DFT results

r2SCAN+rVV10 gives the (10-1) surface of C18H10Cl8CuF4N2S2 (P-1) (ending in H over Cl) a magnetic moment within the atomic spheres of the uppermost Cu atoms of 0.58 μB.
r2SCAN+U predicts that K2MnP2O7 (P21/c) has a formation energy of -2.53 eV/atom.
DFT (r2SCAN) predicts that Pb2CdTeO6 (C2/c) has an average volume per atom of 14.1 Å³/atom.
r2SCAN+rVV10 shifted to the HSE06 gap gives RbLuZnTe2S (Cmcm) a calculated E_onset − Eg of 0.21 eV, an energy at which direct absorption first reaches 10 per micrometre of 3.03 eV, a direct absorption coefficient at 589 nm of 0.36 per μm and a theoretical maximum power conversion efficiency of a 0.5 μm thick solar cell from direct absorption of 17.5 %.
PET-OMat-S (machine-learned potential) gives Pb3Zn2Se2Te3 (R3m) an average volume per atom of 36.1 Å³/atom.
r2SCAN shifted to the HSE06 gap gives La2CuTiO6 (P21/c) an index of refraction at 589 nm along a principal axis tilted 55° from a of 2.21, a n (E ∥ b, λ = 589 nm) of 2.24 and a refractive index (589 nm, 19° from c) of 2.25.
DFT (r2SCAN) predicts that Sc5Sb4S (I4/mmm) has an average volume per atom of 24.0 Å³/atom.
DFT (r2SCAN) predicts that BaGdZn3GaO7 (P63mc) has a magnetic moment at the Gd site of 6.85 μB.
DFT (r2SCAN) predicts that Cu3Mo2O8(OH)2 (P-1) has a vibrational contribution to the free energy at 50 K of 97 meV per atom, a vibrational contribution to the free energy at 100 K of 95 meV per atom, a vibrational contribution to the free energy at 200 K of 85 meV per atom, a vibrational contribution to the free energy at 298 K of 68 meV per atom, a vibrational contribution to the free energy at 600 K of -17 meV per atom and a vibrational contribution to the free energy at 1000 K of -181 meV per atom.
optB86b-vdW predicts that BaNi3O4 (Cmmm) (remark: doubtful: it includes the strain energy of another functional's geometry) has a formation energy of -1.37 eV/atom.
r2SCAN+rVV10 predicts that Sc2In3UTe6 (C2/m) has an electric field gradient Vzz at Sc of -0.52 ×10²¹ V/m², a (Vxx − Vyy)/Vzz at the Sc site of 0.72, an absolute value of the nuclear quadrupole coupling constant of scandium of 2.75 MHz and a maximum scandium nuclear quadrupole resonance (NQR) frequency of 0.558 MHz.
DFT (r2SCAN) gives RbZnP3O9 (R32) a hydrostatic pressure coefficient of the energy gap of -7.1 meV/GPa, a calculated dE_g/d ln V of 0.35 eV and a K of 48.8 GPa.
DFT (r2SCAN) gives In7IrVO8 (F-43m) an electric field gradient Vzz at V of 8.62 ×10²¹ V/m², a (Vxx − Vyy)/Vzz at the V site of 0.01, an absolute value of the nuclear quadrupole coupling constant of vanadium of 10.8 MHz and a maximum vanadium nuclear quadrupole resonance (NQR) frequency of 2.32 MHz.
r2SCAN and HSE06 gives Cu4ZnFeGe2S8 (Amm2) an elastic tensor component C11 of 145 GPa, an elastic tensor component C12 of 40.0 GPa, an elastic tensor component C13 of 67.2 GPa, an elastic tensor component C22 of 145 GPa, an elastic tensor component C23 of 67.2 GPa and an elastic tensor component C33 of 112 GPa.
r2SCAN+rVV10 with HSE06 band edges predicts that a substitutional Sr impurity at the Rb site in Rb2PtCl6 (Fm-3m) (remark: further charges may be stable) has a (+/0) donor level above the valence band of 2.10 eV and a (+/0) donor level below the conduction band of 1.05 eV.
DFT (PBEsol) gives Ag3O2 (R-3m) an average volume per atom of 15.9 Å³/atom.
r2SCAN+U predicts that Na2TiVO5 (Cmc21) has an energy above the hull (EAH) of 45 meV per atom and a ρ_calc of 3.53 g/cm3.
hybrid DFT (HSE06) predicts that the (10-10) facet of Ca3Ag3As2Sb (P-62m) (12.5 Å film) (remark: doubtful: it includes the strain energy of another functional's geometry) has a surface energy per unit area of 0.90 J m⁻².
DFT (r2SCAN) predicts that Ca3AgSn (Cmcm) has a plasma frequency of 2.82 eV, an RMS Fermi velocity of 4.94 ×10⁵ m/s, a figure of merit ρ0λ of 33.2 ×10⁻¹⁶ Ω m², a lowest Drude plasma frequency of 2.21 eV, a maximum plasma energy ħω_p of 3.63 eV and a resistivity scaling figure of merit ρλ for the best axis of 21.5 ×10⁻¹⁶ Ω m².
hybrid DFT (HSE06) gives NiRuF6 (P312) (-3% uniaxial strain along [1-100]) a max. atomic spin moment ms of 1.802 μB.
DFT (r2SCAN) gives MoFeCo4Al2 (R-3m) a ρ_calc of 7.639 g/cm3, a ⟨dNN⟩ of 2.461 Å, a lattice parameter a of 4.083 Å, a c of 19.94 Å and an average nearest-neighbor distance at the 8-coordinate Mo site of 2.512 Å.
DD-RSH-CAM gives a H interstitial in Ga3AlO6 (R-3) a (+/-) transition level above the valence band of 6.12 eV and a (+/-) transition level below the conduction band of 0.64 eV.
DFT (PBEsol) predicts that CaSc2O4 (P21/m) (remark: without LO-TO splitting) has a highest optical phonon frequency at Γ of 590 cm⁻¹.
DFT (r2SCAN) predicts that MnCoAs2 (Pmc21) has a Mn 3d orbital occupancy per atom of 5.7, a centre of gravity of the occupied Mn 3d states with respect to the Fermi energy of -3.04 eV, a Co 3d orbital occupancy per atom of 7.9, a centre of gravity of the occupied Co 3d states with respect to the Fermi energy of -2.10 eV, an As 4s orbital occupancy per atom of 1.7 and a centre of gravity of the occupied As 4s states with respect to the Fermi energy of -11.85 eV.
DFT (r2SCAN) gives the (11-20) facet of BaLaNi2As2 (P-3m1) (4.1 Å film) a surface energy per unit area of 0.99 J m⁻².
DFT (r2SCAN) gives SrPt3 (R-3m) a L* of 83, a CIELAB red-green coordinate a* of -1, a CIELAB b* of 5 and a C* of 5.
r2SCAN with HSE06 band edges gives a native O interstitial in Cd2ZnO3 (Imm2) (in the growth that favours it most) an E_form (EF at midgap) of 2.39 eV.
DFT (r2SCAN) gives B2 RuAl (+1.5% shear strain between [001] and [110]) a softest optical mode frequency at q = 0 (negative if unstable) of 313.5 cm⁻¹.
hybrid DFT (HSE06) gives Cs2GeOSeS (C2/m) a calculated energy gap of 3.61 eV.
DFT (r2SCAN) predicts that NaIrPbH6 (F-43m) has a formation energy of -0.22 eV/atom.
DFT (r2SCAN) predicts that CrNb2N3 (P-62m) has a net spin moment of 0.00 Bohr magnetons per atom.
r2SCAN+U shifted to the HSE06 gap predicts that PbNiUO6 (P312) has a refractive index perpendicular to the c axis at 589 nm of 2.55 and a RI at 589 nm (along c) of 2.47.